{"formula": "amorphous In19Sn17.5O63.5", "xc": "r²SCAN+rVV10", "remark": "a learned potential made the glass", "average BEC of In [e]": 3.34, "average BEC of O [e]": -2.11, "average BEC of Sn [e]": 4.05}
{"formula": "amorphous Hf20.3Ti13O66.7", "xc": "r²SCAN+rVV10", "remark": "a learned potential made the glass", "average BEC of Hf [e]": 5.22, "average BEC of O [e]": -2.56, "average BEC of Ti [e]": 4.91}
{"formula": "amorphous In18.3Sn9.5Ga6.9Al3.4O61.9", "xc": "r²SCAN+rVV10", "remark": "a learned potential made the glass", "average BEC of Al [e]": 2.88, "average BEC of Ga [e]": 2.96, "average BEC of In [e]": 3.28, "average BEC of O [e]": -2.07, "average BEC of Sn [e]": 4.02}
{"formula": "amorphous Si78Zr22 oxide", "xc": "r²SCAN+rVV10", "remark": "a learned potential made the glass", "average BEC of O [e]": -1.78, "average BEC of Si [e]": 3.35, "average BEC of Zr [e]": 4.30}
{"formula": "amorphous ZTO (Zn:Sn = 77:23)", "xc": "r²SCAN+rVV10", "remark": "a learned potential made the glass", "average BEC of O [e]": -2.06, "average BEC of Sn [e]": 3.89, "average BEC of Zn [e]": 2.12}
{"formula": "amorphous Si25.8La7.3Al5.4O43N18.4", "xc": "r²SCAN+rVV10", "remark": "a learned potential made the glass", "average BEC of Al [e]": 2.80, "average BEC of La [e]": 4.01, "average BEC of N [e]": -2.30, "average BEC of O [e]": -1.97, "average BEC of Si [e]": 3.23}
{"formula": "amorphous Si38Ca35B27 oxynitride with 19% N", "xc": "r²SCAN+rVV10", "remark": "a learned potential made the glass", "average BEC of B [e]": 1.99, "average BEC of Ca [e]": 2.37, "average BEC of N [e]": -2.07, "average BEC of O [e]": -1.80, "average BEC of Si [e]": 3.12}
{"formula": "amorphous Zr26.8Hf9.3Al2.7O30.6N30.6", "xc": "r²SCAN+rVV10", "remark": "a learned potential made the glass", "average BEC of Al [e]": 2.90, "average BEC of Hf [e]": 4.79, "average BEC of N [e]": -3.41, "average BEC of O [e]": -2.73, "average BEC of Zr [e]": 5.04}
{"formula": "amorphous Mg44Al34B14Si8 oxide", "xc": "r²SCAN+rVV10", "remark": "a learned potential made the glass", "average BEC of Al [e]": 2.64, "average BEC of B [e]": 2.10, "average BEC of Mg [e]": 2.01, "average BEC of O [e]": -1.76, "average BEC of Si [e]": 3.01}
{"formula": "amorphous indium-phosphorus-tellurium (16 at.% In, 12 at.% P and 72 at.% Te)", "xc": "r²SCAN+rVV10", "remark": "a learned potential made the glass", "average BEC of In [e]": 2.87, "average BEC of P [e]": 0.01, "average BEC of Te [e]": -0.65}